Simulation summary

At the DFT (r2SCAN) level, Ca3CuIrO6 [C2/c] shows a calculated Eg (direct) of 0.32 eV.

At the DFT (r2SCAN) level, RuCoNi2Si8 (ruthenium cobalt nickel silicide) [P4/mmm, No. 123] shows an electronic density of states near the Fermi level (within about 0.4 eV) of 0.300 states/eV per atom.

At the r2SCAN with HSE06 band edges level, Co at the Te position (CoTe) in Na2Te2O5 [C2/c, No. 15] (Wyckoff position 8f (0.06, 0.5, 0.18), at the chemical potential limit most favorable to the defect) (remark: further charges may be stable) shows an E_form at the VBM (q = +2) of 2.31 eV, an E_form at the VBM (q = +1) of 1.94 eV, an E_form at the VBM (q = 0) of 2.48 eV, an E_form at the VBM (q = -1) of 3.71 eV, an E_form at the VBM (q = -2) of 6.41 eV and an E_form at the VBM (q = -3) of 10.33 eV.

At the hybrid DFT (HSE06) level, Ga3BPAs2Sb [P1, No. 1] shows an average volume per atom of 20.8 Å³/atom.